[r2SCAN and HSE06] La3NiAlS7 (P63): frequency of the highest polar LO mode = 493 1/cm
[r2SCAN+U and HSE06] iron chromium fluoride FeCrF6 (#148): frequency of the highest polar LO mode = 692 1/cm
[r2SCAN and r2SCAN+rVV10] Ga2Te2Se (Cc): frequency of the highest polar LO mode = 280 1/cm
[r2SCAN] Rb4PbO4 (P-1): frequency of the highest polar LO mode = 565 1/cm